DFT-LDA predicts that GaAl2As3 (P3m1) has a unit-cell volume of 134.2 Å³, a number of atoms in the cell of 6 and a volume per atom of 22.37 Å³.

r²SCAN gives TiNbIn2 (P4/mmm) a unit-cell volume (Z = 1) of 76.76 Å³.